{"formula": "RuSrSi₂", "sg": "P2₁/m", "xc": "DFT-r2SCAN", "Ru–Si nearest-neighbor distance [Å]": 2.36, "Sr–Si nearest-neighbor distance [Å]": 3.10}
{"formula": "HfGdF₇", "sg": "P2₁", "xc": "DFT-r2SCAN", "Hf–F nearest-neighbor distance [Å]": 2.00, "Gd–F nearest-neighbor distance [Å]": 2.21}
{"formula": "LuK₃Sb₂", "sg": "Ibam", "xc": "r2SCAN+rVV10", "Lu–Sb nearest-neighbor distance [Å]": 2.97, "K–Sb nearest-neighbor distance [Å]": 3.50}
{"formula": "Co₂Cs₂Cl₇", "sg": "C2/m", "xc": "r2SCAN+U+rVV10", "Co–Cl nearest-neighbor distance [Å]": 2.20, "Cs–Cl nearest-neighbor distance [Å]": 3.35}